crystal & space group & case & functional & remark & result \\
\hline
Al$_2$O$_3$ & - & Mo$_{i}$ migration, corundum, charge state +3, unpaired electrons: 3 & RPA+ on r2SCAN's orbitals & 1 of the search's elastic bands or relaxations gave no result, which could hide a lower path; this method missed its lab check & [0 0 1] migration barrier 3.85 eV \\
AlAs & F$\bar{4}$3m, No. 216 & Au$_{i}$ migration, zinc-blende, charge state +1 & HSE06 & - & ΔE$_m$ for 3D migration 0.18 eV \\